CHGNet 0.3.0 (machine-learned potential) predicts that YRhIn2 in Cmcm (-0.8% biaxial strain in the (100) plane) (remark: without LO-TO splitting) has a highest Γ-point phonon frequency of 127 cm⁻¹.